Simulation summary

Crystal; Theory; ΔE_v (film relative to the substrate) [eV]; ΔE_c (film relative to the substrate) [eV]
sodium phosphide (10-11) [P6_3/mmc] grown on ruthenium monosilicide (100) [P2_13]; r2SCAN+rVV10 with HSE06 band edges; -1.01; -0.551